DFT results

Calculations on FeCu4S4 (I-42m) (at 1.5 GPa) with PBEsol yield a frequency of the lowest Γ-point optical mode (negative values denote imaginary frequencies) of 81.72 1/cm.
With HSE06, we obtain for the Ta 4f7/2 XPS peak of anti-CdI2-type ditantalum carbide a binding energy relative to the Fermi level of 22.65 eV.